FeMnP in P4/nmm was studied in LDA, where its net moment per formula unit equals 0.00 μB.

Within r2SCAN, CaYVO4 in Cmcm is found to have a net moment per formula unit of 0.00 μB.